Simulation summary

| compound | space group | functional | spin magnetisation [T] |
|---|---|---|---|
| FeCo6 | R-3 | r2SCAN with spin–orbit coupling | 2.16 |
| Fr2NaGdI6 | Fm-3m | r2SCAN with spin–orbit coupling | 0.18 |
| CaLaCo4 | R3m | r2SCAN with spin–orbit coupling | 0.59 |
| LaYNi10 | Pmmm | r2SCAN with spin–orbit coupling | 0.26 |
| CrCo2Ni9 | P4/mmm | r2SCAN with spin–orbit coupling | 1.15 |
| FeNi2Pd9 | P4/mmm | r2SCAN with spin–orbit coupling | 0.58 |
| TiNi2Rh | P4/mmm | r2SCAN with spin–orbit coupling | 0.17 |
| VRuPt2 | P4/mmm | r2SCAN with spin–orbit coupling | 0.09 |